Simulation summary

K2MgPd3F12 (C2/m) | r²SCAN | magnetization M: 0.00 μB/atom
Sr2K2NiO2Se2 (I4/mmm) | r2SCAN+rVV10 | magnetization M: 0.21 μB/atom
Ag4P3 (P1) | r2SCAN+rVV10 | magnetization M: 0.00 μB/atom
TiV5ZnGa (Cmmm) | r²SCAN | magnetization M: 0.00 μB/atom
MnPt5 (Cmmm) | r²SCAN | magnetization M: 0.86 μB/atom
CaTiF5 (C2/c) | r2SCAN+U | magnetization M: 0.14 μB/atom
LiPbGdSe3 (C2/m) | r2SCAN+rVV10 | magnetization M: 0.00 μB/atom
Y5Cd2Bi (I4/mcm) | r²SCAN | magnetization M: 0.00 μB/atom